First-principles data

Crystal; Space group; Case; Theory; Remark; Result
MnAl2TiO6; R3, no. 146; evaluated at temperature T = 300 K; r2SCAN+U; -; "lattice thermal conductivity within one 100 nm grain (a) 6.0 W/(m K); lattice thermal conductivity within one 100 nm grain (b) 6.0 W/(m K); lattice thermal conductivity within one 100 nm grain (c) 5.8 W/(m K)"
gallium arsenide; -; carbon atom occupying an arsenic lattice site, at the chemical potential limit most favorable to the defect; r2SCAN with HSE06 band edges; -; "formation energy with Fermi level at valence band top (charge 0) 2.13 eV; formation energy with Fermi level at valence band top (charge -1) 2.16 eV"
Zr2Nb2Rh; I4/mmm, no. 139; -; r2SCAN; -; energy of formation -0.4 eV/atom
Na2PtO2; Immm, no. 71; evaluated at temperature T = 600 K; r2SCAN; -; "lattice thermal conductivity 9.0 W/(m K); isotopically pure lattice thermal conductivity 9.1 W/(m K); lattice thermal conductivity in 100 nm grains 7.2 W/(m K); lattice thermal diffusivity 3.1 mm²/s; isochoric heat capacity 2.91 MJ/(m³ K); heat capacity weighted anharmonic linewidth percent of frequency 3.7"
Sc7Sb; Fm-3m; -; r2SCAN; metallic, and in good metals electrons carry most of the heat; "bulk over shear modulus 1.99; longitudinal sound speed 5.17 km/s; transverse sound speed 2.83 km/s; mean sound speed 3.16 km/s; Debye temperature 326 K; minimum lattice thermal conductivity 0.73 W/(m K)"
Cd3Zn7Al4Se15; P1, no. 1; -; r2SCAN; -; electronic permittivity by r2SCAN 6.17
Sc3Sb2Se; Immm, no. 71; -; HSEsol; without LO-TO splitting; top optical phonon 257 cm-1
WPt2Ni; -; (100)-oriented film, ~10 Å thick ({110} of the parent tetragonal lattice); WC; -; calculated band gap 0.0 eV
ordered Cs1.5K0.5TeO4; P-3m1, no. 164; -; r2SCAN; -; "elastic constant (C11) 38.8 GPa; elastic constant (C12) 14.6 GPa; elastic constant (C13) 10.7 GPa; elastic constant (C33) 59.2 GPa; elastic constant (C44) 9.4 GPa; elastic constant (C14) -0.9 GPa"
ordered Mg0.2Hg0.8S0.2Te0.8; Imm2, no. 44; -; PET-MAD-S 1.6 (machine-learned potential); -; lowest optical phonon at the zone centre (negative if imaginary) 17.08 cm⁻¹
CsCuCdO2; P2/c; -; r2SCAN; -; "electron density of states mass 0.95 m_e; effective density of conduction states at 300 K 2.3e+19 per cm³; distance to the next conduction band 1.01 eV; hole mass 2.6 m_e; hole density of states mass 3.1 m_e; effective density of valence states at 300 K 1.4e+20 per cm³"
NbV5Mo4; P4/mmm, no. 123; -; r2SCAN; metallic, and in good metals electrons carry most of the heat; "bulk over shear modulus 4.93; longitudinal sound speed 5.79 km/s; transverse sound speed 2.31 km/s; mean sound speed 2.62 km/s; Debye temperature 320 K; minimum lattice thermal conductivity 0.97 W/(m K)"